Formula	Space group	Case	Theory	Remark	E$_{vac}$ − E$_{CBM}$ [eV]
PdO$_{2}$	Pnnm	(110) facet, O termination above O and 2 Pd, from the bulk band edges	DFT (r2SCAN)	-	7.3
MgNb3O8	Cm	(40-1) surface, ending in 0.5 O (out of 2 O) over O, from the bulk band edges	DFT (r2SCAN)	-	4.2
InAuTe$_{2}$	I$\bar{4}$2m	(001) facet, t$_{film}$ = 6.9 Å	optPBE-vdW	-	4.3
SrAuSbSe3	P21/m	(010) surface, 6.0 Å film	hybrid DFT (HSE06)	-	3.7
CuSrO$_{2}$	Cmcm	(001) facet, CuSrO2 termination above CuSrO2, from the bulk band edges	hybrid DFT (HSE06)	-	1.3
AgTlI2	I4/mcm	(100) surface, 12.3 Å film	DFT (r2SCAN)	-	4.4
BiInO3	R3c	(11-20) surface, 11.7 Å film	DFT-LDA	-	4.1
C16H36Ag2N4O5	C2	(20-1) surface, ending in H over H and CH5N, from the bulk band edges	r2SCAN+rVV10	-	0.5
ordered Hg$_{0.5}$Zn$_{0.5}$Te	I$\bar{4}$2d	(001) facet, Zn (out of HgZn) termination above 2 Te, from the bulk band edges	hybrid DFT (HSE06)	-	4.2
Rb$_{3}$PO$_{4}$	Pnma	(010) facet, Rb termination above O, from the bulk band edges	DFT (r2SCAN)	-	-0.7
BiFeO$_{4}$	I4$_{1}$md	(110) facet, t$_{film}$ = 4.8 Å	DFT (r2SCAN)	-	5.6
LiNbO2	R3m	(01-111) surface, ending in O over Li, from the bulk band edges	hybrid DFT (HSE06)	-	1.2
RbTbS2	R-3m	(0001) surface, ending in half a plane of Rb over S, from the bulk band edges	r2SCAN+rVV10	4f levels left out	-0.7
CuYS$_{2}$	P2$_{1}$2$_{1}$2$_{1}$	(001) facet, S termination above YCu, from the bulk band edges	hybrid DFT (HSE06)	-	4.1
InSc$_{2}$N$_{3}$	Pmmn	(010) facet, t$_{film}$ = 9.1 Å	HSEsol	-	2.3
HfRu$_{2}$Si	Fm$\bar{3}$m	(111) facet, a half layer of Ru termination above Si, from the bulk band edges	hybrid DFT (HSE06)	-	3.6
Ti$_{2}$Al$_{5}$NaO$_{12}$	Pbam	(100) facet, O termination above Ti, Al and 2 O, from the bulk band edges	DFT (r2SCAN)	-	5.2
Ba4CaS5	R-3m	(10-14) surface, ending in half a plane of CaS over Ba, from the bulk band edges	r2SCAN+rVV10	-	2.2
ordered Cd$_{0.5}$Zn$_{0.5}$Se	Pmn2$_{1}$	(100) facet, t$_{film}$ = 8.2 Å	SCAN	-	4.0
cubic SnK$_{2}$Br$_{6}$	-	(110) facet, a half layer of Br termination above K$_{2}$SnBr$_{2}$, from the bulk band edges	r2SCAN+rVV10	-	5.5
Tl$_{4}$CsI$_{5}$	Immm	(100) facet, t$_{film}$ = 9.9 Å	DFT (r2SCAN)	-	2.2
CdBeGe$_{2}$As$_{4}$	I$\bar{4}$	(001) facet, a half layer of As termination above BeGe, from the bulk band edges	DFT (r2SCAN)	-	4.6
Bi$_{2}$TlCl$_{7}$	P$\bar{1}$	(010) facet, Cl termination above Cl and Cl, from the bulk band edges	hybrid DFT (HSE06)	-	3.8
AlPSe$_{3}$S	P1	(021) facet, 2 Se termination above AlP, from the bulk band edges	r2SCAN+rVV10	-	4.8